{"formula": "cotunnite-type BaH2", "xc": "DFT (r2SCAN)", "isochoric heat capacity (50 K) [J/(mol K)]": 15.9, "isochoric heat capacity (100 K) [J/(mol K)]": 22.5, "isochoric heat capacity (200 K) [J/(mol K)]": 33.6, "isochoric heat capacity (298 K) [J/(mol K)]": 45.6, "isochoric heat capacity (600 K) [J/(mol K)]": 64.2, "isochoric heat capacity (1000 K) [J/(mol K)]": 70.5, "experiment": "heat capacity 46 J/(mol K) (298 K)"}
{"formula": "Ni5Al3", "sg": "#65", "xc": "DFT (r2SCAN)", "isochoric heat capacity (50 K) [J/(mol K)]": 24.0, "isochoric heat capacity (100 K) [J/(mol K)]": 87.2, "isochoric heat capacity (200 K) [J/(mol K)]": 154.4, "isochoric heat capacity (298 K) [J/(mol K)]": 176.8, "isochoric heat capacity (600 K) [J/(mol K)]": 193.6, "isochoric heat capacity (1000 K) [J/(mol K)]": 197.6}
{"formula": "Rb3Cu2Cl7", "sg": "#68", "xc": "r²SCAN+rVV10", "isochoric heat capacity (50 K) [J/(mol K)]": 131, "isochoric heat capacity (100 K) [J/(mol K)]": 220, "isochoric heat capacity (200 K) [J/(mol K)]": 272, "isochoric heat capacity (298 K) [J/(mol K)]": 287, "isochoric heat capacity (600 K) [J/(mol K)]": 296, "isochoric heat capacity (1000 K) [J/(mol K)]": 298}
{"formula": "SrNiTeO6", "sg": "#149", "xc": "r²SCAN+U", "isochoric heat capacity (50 K) [J/(mol K)]": 24.3, "isochoric heat capacity (100 K) [J/(mol K)]": 61.2, "isochoric heat capacity (200 K) [J/(mol K)]": 122.4, "isochoric heat capacity (298 K) [J/(mol K)]": 161.1, "isochoric heat capacity (600 K) [J/(mol K)]": 204.3, "isochoric heat capacity (1000 K) [J/(mol K)]": 216.9}
{"formula": "Sr3P3N7", "sg": "#13", "xc": "DFT (r2SCAN)", "isochoric heat capacity (50 K) [J/(mol K)]": 36, "isochoric heat capacity (100 K) [J/(mol K)]": 91, "isochoric heat capacity (200 K) [J/(mol K)]": 164, "isochoric heat capacity (298 K) [J/(mol K)]": 212, "isochoric heat capacity (600 K) [J/(mol K)]": 281, "isochoric heat capacity (1000 K) [J/(mol K)]": 307}
{"formula": "ScAsO4", "sg": "#63", "xc": "DFT (r2SCAN)", "isochoric heat capacity (50 K) [J/(mol K)]": 13.2, "isochoric heat capacity (100 K) [J/(mol K)]": 42.0, "isochoric heat capacity (200 K) [J/(mol K)]": 84.0, "isochoric heat capacity (298 K) [J/(mol K)]": 107.4, "isochoric heat capacity (600 K) [J/(mol K)]": 135.0, "isochoric heat capacity (1000 K) [J/(mol K)]": 144.0}
{"formula": "alpha-CoI2", "sg": "P-3m1", "xc": "r²SCAN+U+rVV10", "isochoric heat capacity (50 K) [J/(mol K)]": 39.6, "isochoric heat capacity (100 K) [J/(mol K)]": 61.8, "isochoric heat capacity (200 K) [J/(mol K)]": 71.1, "isochoric heat capacity (298 K) [J/(mol K)]": 73.2, "isochoric heat capacity (600 K) [J/(mol K)]": 74.4, "isochoric heat capacity (1000 K) [J/(mol K)]": 74.7, "experiment": "heat capacity 75.71 J/(mol K) (298.15 K)"}
{"formula": "Y3Co2Ge3", "sg": "#63", "xc": "DFT (r2SCAN)", "isochoric heat capacity (50 K) [J/(mol K)]": 55.2, "isochoric heat capacity (100 K) [J/(mol K)]": 132.0, "isochoric heat capacity (200 K) [J/(mol K)]": 177.6, "isochoric heat capacity (298 K) [J/(mol K)]": 189.6, "isochoric heat capacity (600 K) [J/(mol K)]": 196.8, "isochoric heat capacity (1000 K) [J/(mol K)]": 198.4}
{"formula": "Ca6HfS8", "sg": "#225", "xc": "DFT (r2SCAN)", "isochoric heat capacity (50 K) [J/(mol K)]": 64, "isochoric heat capacity (100 K) [J/(mol K)]": 195, "isochoric heat capacity (200 K) [J/(mol K)]": 310, "isochoric heat capacity (298 K) [J/(mol K)]": 344, "isochoric heat capacity (600 K) [J/(mol K)]": 366, "isochoric heat capacity (1000 K) [J/(mol K)]": 370}
{"formula": "InB4O7", "sg": "#31", "xc": "DFT (r2SCAN)", "isochoric heat capacity (50 K) [J/(mol K)]": 17, "isochoric heat capacity (100 K) [J/(mol K)]": 44, "isochoric heat capacity (200 K) [J/(mol K)]": 102, "isochoric heat capacity (298 K) [J/(mol K)]": 154, "isochoric heat capacity (600 K) [J/(mol K)]": 240, "isochoric heat capacity (1000 K) [J/(mol K)]": 275}
{"formula": "Nb4VS8", "sg": "P63/mmc", "xc": "DFT (r2SCAN)", "isochoric heat capacity (50 K) [J/(mol K)]": 34, "isochoric heat capacity (100 K) [J/(mol K)]": 120, "isochoric heat capacity (200 K) [J/(mol K)]": 237, "isochoric heat capacity (298 K) [J/(mol K)]": 280, "isochoric heat capacity (600 K) [J/(mol K)]": 312, "isochoric heat capacity (1000 K) [J/(mol K)]": 320}
{"formula": "MnZr(AsO4)2", "sg": "#119", "xc": "r²SCAN+U", "isochoric heat capacity (50 K) [J/(mol K)]": 29, "isochoric heat capacity (100 K) [J/(mol K)]": 92, "isochoric heat capacity (200 K) [J/(mol K)]": 175, "isochoric heat capacity (298 K) [J/(mol K)]": 218, "isochoric heat capacity (600 K) [J/(mol K)]": 271, "isochoric heat capacity (1000 K) [J/(mol K)]": 288}
{"formula": "TlPt2Se3", "sg": "P-3m1", "xc": "DFT (r2SCAN)", "isochoric heat capacity (50 K) [J/(mol K)]": 60.0, "isochoric heat capacity (100 K) [J/(mol K)]": 106.2, "isochoric heat capacity (200 K) [J/(mol K)]": 135.6, "isochoric heat capacity (298 K) [J/(mol K)]": 142.8, "isochoric heat capacity (600 K) [J/(mol K)]": 148.2, "isochoric heat capacity (1000 K) [J/(mol K)]": 148.8}
{"formula": "BaHfN2", "sg": "#129", "xc": "DFT (r2SCAN)", "isochoric heat capacity (50 K) [J/(mol K)]": 24.4, "isochoric heat capacity (100 K) [J/(mol K)]": 46.8, "isochoric heat capacity (200 K) [J/(mol K)]": 70.4, "isochoric heat capacity (298 K) [J/(mol K)]": 82.0, "isochoric heat capacity (600 K) [J/(mol K)]": 94.4, "isochoric heat capacity (1000 K) [J/(mol K)]": 97.6}
{"formula": "BaF3", "sg": "#59", "xc": "DFT (r2SCAN)", "isochoric heat capacity (50 K) [J/(mol K)]": 29.6, "isochoric heat capacity (100 K) [J/(mol K)]": 60.8, "isochoric heat capacity (200 K) [J/(mol K)]": 85.2, "isochoric heat capacity (298 K) [J/(mol K)]": 92.4, "isochoric heat capacity (600 K) [J/(mol K)]": 97.6, "isochoric heat capacity (1000 K) [J/(mol K)]": 99.2}
{"formula": "Ba2BiScO6", "sg": "#225", "xc": "DFT (r2SCAN)", "isochoric heat capacity (50 K) [J/(mol K)]": 49, "isochoric heat capacity (100 K) [J/(mol K)]": 111, "isochoric heat capacity (200 K) [J/(mol K)]": 179, "isochoric heat capacity (298 K) [J/(mol K)]": 209, "isochoric heat capacity (600 K) [J/(mol K)]": 237, "isochoric heat capacity (1000 K) [J/(mol K)]": 245}
{"formula": "SrCaTi2O6", "sg": "#26", "xc": "DFT (r2SCAN)", "isochoric heat capacity (50 K) [J/(mol K)]": 27, "isochoric heat capacity (100 K) [J/(mol K)]": 83, "isochoric heat capacity (200 K) [J/(mol K)]": 159, "isochoric heat capacity (298 K) [J/(mol K)]": 197, "isochoric heat capacity (600 K) [J/(mol K)]": 233, "isochoric heat capacity (1000 K) [J/(mol K)]": 243}
{"formula": "YMnGeO5", "sg": "P-1", "xc": "r²SCAN+U", "isochoric heat capacity (50 K) [J/(mol K)]": 20.0, "isochoric heat capacity (100 K) [J/(mol K)]": 60.0, "isochoric heat capacity (200 K) [J/(mol K)]": 117.6, "isochoric heat capacity (298 K) [J/(mol K)]": 148.8, "isochoric heat capacity (600 K) [J/(mol K)]": 183.2, "isochoric heat capacity (1000 K) [J/(mol K)]": 193.6}
{"formula": "VFe4AlSi2", "sg": "R-3m", "xc": "DFT (r2SCAN)", "isochoric heat capacity (50 K) [J/(mol K)]": 7.2, "isochoric heat capacity (100 K) [J/(mol K)]": 54.4, "isochoric heat capacity (200 K) [J/(mol K)]": 133.6, "isochoric heat capacity (298 K) [J/(mol K)]": 164.8, "isochoric heat capacity (600 K) [J/(mol K)]": 190.4, "isochoric heat capacity (1000 K) [J/(mol K)]": 196.0}
{"formula": "cubic antiperovskite Ca3BiN", "xc": "DFT (r2SCAN)", "isochoric heat capacity (50 K) [J/(mol K)]": 34.5, "isochoric heat capacity (100 K) [J/(mol K)]": 71.5, "isochoric heat capacity (200 K) [J/(mol K)]": 103.5, "isochoric heat capacity (298 K) [J/(mol K)]": 114.0, "isochoric heat capacity (600 K) [J/(mol K)]": 122.0, "isochoric heat capacity (1000 K) [J/(mol K)]": 123.5}
{"formula": "C8H10N2", "sg": "#14", "xc": "r²SCAN+rVV10", "isochoric heat capacity (50 K) [J/(mol K)]": 38, "isochoric heat capacity (100 K) [J/(mol K)]": 74, "isochoric heat capacity (200 K) [J/(mol K)]": 122, "isochoric heat capacity (298 K) [J/(mol K)]": 168, "isochoric heat capacity (600 K) [J/(mol K)]": 286, "isochoric heat capacity (1000 K) [J/(mol K)]": 374}
{"formula": "LaZn5", "sg": "#191", "xc": "DFT (r2SCAN)", "isochoric heat capacity (50 K) [J/(mol K)]": 61.2, "isochoric heat capacity (100 K) [J/(mol K)]": 113.4, "isochoric heat capacity (200 K) [J/(mol K)]": 138.6, "isochoric heat capacity (298 K) [J/(mol K)]": 144.6, "isochoric heat capacity (600 K) [J/(mol K)]": 148.2, "isochoric heat capacity (1000 K) [J/(mol K)]": 149.4}
{"formula": "K3Ca2UTe6", "sg": "#12", "xc": "r²SCAN+rVV10", "isochoric heat capacity (50 K) [J/(mol K)]": 150, "isochoric heat capacity (100 K) [J/(mol K)]": 242, "isochoric heat capacity (200 K) [J/(mol K)]": 283, "isochoric heat capacity (298 K) [J/(mol K)]": 292, "isochoric heat capacity (600 K) [J/(mol K)]": 298, "isochoric heat capacity (1000 K) [J/(mol K)]": 299}
{"formula": "MgIrO4", "sg": "#30", "xc": "DFT (r2SCAN)", "isochoric heat capacity (50 K) [J/(mol K)]": 9.6, "isochoric heat capacity (100 K) [J/(mol K)]": 34.8, "isochoric heat capacity (200 K) [J/(mol K)]": 81.6, "isochoric heat capacity (298 K) [J/(mol K)]": 108.6, "isochoric heat capacity (600 K) [J/(mol K)]": 136.8, "isochoric heat capacity (1000 K) [J/(mol K)]": 144.6}
{"formula": "KUO3", "sg": "Pm-3m", "xc": "r²SCAN+U", "isochoric heat capacity (50 K) [J/(mol K)]": 26.5, "isochoric heat capacity (100 K) [J/(mol K)]": 62.5, "isochoric heat capacity (200 K) [J/(mol K)]": 96.0, "isochoric heat capacity (298 K) [J/(mol K)]": 108.5, "isochoric heat capacity (600 K) [J/(mol K)]": 120.0, "isochoric heat capacity (1000 K) [J/(mol K)]": 123.0}
{"formula": "GeO2", "sg": "#40", "xc": "DFT (r2SCAN)", "isochoric heat capacity (50 K) [J/(mol K)]": 10.2, "isochoric heat capacity (100 K) [J/(mol K)]": 23.4, "isochoric heat capacity (200 K) [J/(mol K)]": 41.4, "isochoric heat capacity (298 K) [J/(mol K)]": 52.2, "isochoric heat capacity (600 K) [J/(mol K)]": 66.6, "isochoric heat capacity (1000 K) [J/(mol K)]": 71.4, "experiment": "GeO2 (phase not stated): heat capacity 52.1 J/(mol K) (298 K)"}
{"formula": "Mg6HfO8", "sg": "#225", "xc": "DFT (r2SCAN)", "isochoric heat capacity (50 K) [J/(mol K)]": 20, "isochoric heat capacity (100 K) [J/(mol K)]": 86, "isochoric heat capacity (200 K) [J/(mol K)]": 216, "isochoric heat capacity (298 K) [J/(mol K)]": 285, "isochoric heat capacity (600 K) [J/(mol K)]": 348, "isochoric heat capacity (1000 K) [J/(mol K)]": 364}
{"formula": "CaInBr3", "sg": "Cmcm", "xc": "r²SCAN+rVV10", "isochoric heat capacity (50 K) [J/(mol K)]": 73.5, "isochoric heat capacity (100 K) [J/(mol K)]": 103.5, "isochoric heat capacity (200 K) [J/(mol K)]": 118.0, "isochoric heat capacity (298 K) [J/(mol K)]": 121.5, "isochoric heat capacity (600 K) [J/(mol K)]": 124.0, "isochoric heat capacity (1000 K) [J/(mol K)]": 124.5}
{"formula": "CoV5O12", "sg": "#1", "xc": "r²SCAN+U", "isochoric heat capacity (50 K) [J/(mol K)]": 54, "isochoric heat capacity (100 K) [J/(mol K)]": 146, "isochoric heat capacity (200 K) [J/(mol K)]": 266, "isochoric heat capacity (298 K) [J/(mol K)]": 331, "isochoric heat capacity (600 K) [J/(mol K)]": 409, "isochoric heat capacity (1000 K) [J/(mol K)]": 434}
{"formula": "Rb2PtH4", "sg": "#136", "xc": "DFT (r2SCAN)", "isochoric heat capacity (50 K) [J/(mol K)]": 55.3, "isochoric heat capacity (100 K) [J/(mol K)]": 71.4, "isochoric heat capacity (200 K) [J/(mol K)]": 88.9, "isochoric heat capacity (298 K) [J/(mol K)]": 104.3, "isochoric heat capacity (600 K) [J/(mol K)]": 135.1, "isochoric heat capacity (1000 K) [J/(mol K)]": 154.7}
{"formula": "ZnMnCrS4", "sg": "#74", "xc": "DFT (r2SCAN)", "isochoric heat capacity (50 K) [J/(mol K)]": 28.7, "isochoric heat capacity (100 K) [J/(mol K)]": 82.6, "isochoric heat capacity (200 K) [J/(mol K)]": 138.6, "isochoric heat capacity (298 K) [J/(mol K)]": 156.8, "isochoric heat capacity (600 K) [J/(mol K)]": 170.1, "isochoric heat capacity (1000 K) [J/(mol K)]": 172.9}
{"formula": "Ca2Bi2O2S3", "sg": "#12", "xc": "DFT (r2SCAN)", "isochoric heat capacity (50 K) [J/(mol K)]": 60.3, "isochoric heat capacity (100 K) [J/(mol K)]": 124.2, "isochoric heat capacity (200 K) [J/(mol K)]": 182.7, "isochoric heat capacity (298 K) [J/(mol K)]": 202.5, "isochoric heat capacity (600 K) [J/(mol K)]": 218.7, "isochoric heat capacity (1000 K) [J/(mol K)]": 222.3}